Simulation summary

According to Stillinger-Weber (force field), Zn3Hg2S4Se [R3m, no. 160] has a volume of the unit cell (hexagonal axes) of 670.2 Å³, a number of formula units Z of 3 and a volume per atom of 22.34 Å³.
At the r2SCAN level, CoLiNa2O4 [P-1, no. 2] shows a conventional cell volume of 155.0 Å³ and a number of formula units Z of 2.
At the PET-OMAD-S (machine-learned potential) level, CsBiO2 [C2/c] shows a volume of the conventional unit cell of 380.8 Å³ and a number of formula units Z of 4.
At the r2SCAN+rVV10 level, RhTb7Br12 [R-3, no. 148] shows a volume of the conventional unit cell (hexagonal axes) of 1853 Å³ and a number of atoms in the cell of 60.
At the PET-OMat-S (machine-learned potential) level, SnTiS3Se [Imm2, no. 44] shows a unit-cell volume (Z = 4) of 561.0 Å³ and a volume per atom of 23.38 Å³.
At the r2SCAN level, AuCl [I4_1/amd, no. 141] shows a cell volume V of 413.8 Å³ and a number of formula units Z of 8.
At the GFN1-xTB (tight binding) level, Mo2S3Se [Pmm2, no. 25] (remark: doubtful: it relaxed to a cell whose proportions differ from the given one's by over 8%) shows a cell volume (12 atoms) of 221.6 Å³ and a volume per atom of 18.46 Å³.
According to r2SCAN, Zr6ZnSn [Pm-3] has a unit cell volume (Z = 1) of 172.6 Å³ and a volume per atom of 21.58 Å³.
At the HSE06 level, KNa2As [Fm-3m] shows a cell volume V (Z = 4) of 399.2 Å³ and a volume per atom of 24.95 Å³.
At the r2SCAN level, Cu3Ta [P4/mmm, no. 123] shows a volume of the unit cell of 158.3 Å³ and a number of atoms in the cell of 12.
At the PBEsol level, AlGaSc2O6 [Cm, no. 8] shows a volume of the conventional unit cell of 211.2 Å³ and a number of atoms in the cell of 20.
According to PBE, GaYP2 [P3m1] has a cell volume of 104.5 Å³, a number of formula units Z of 1 and a volume per atom of 26.13 Å³.